* cubic Y₂O₃, V_O–V_O: r²SCAN (remark: at or just beyond a band edge in HSE06) transition level above valence band (-1/-3) 4.89 eV